DFT results

Calculations on Ca on Hf's site next to interstitial H in monoclinic HfO2 in P21/c with DFT-HSE06 yield a binding energy Eb for EF = Ev + Eg/2 (energy cost of separating the pair) of 0.88 eV and a binding energy Eb for n-type limit, EF = Ec (energy cost of separating the pair) of -0.20 eV.